DFT results

GGA-PBE gives orthorhombic TiNbWN₃ (No. 44) a cell volume V of 122.7 Å³ and a number of atoms in the cell of 12.